{"compound": "zircon-type O4VY", "method": "r2SCAN with HSE06 band edges", "remark": "only lower bounds", "n-type Fermi-level limit below the conduction band edge [eV]": -0.96}